Crystal, Symmetry, Case, Functional, Magnetic moment [Bohr magnetons per atom]
Ti3BPb, "Pm-3m, no. 221", lattice fixed to that of Sc3BPb, r2SCAN, 0.51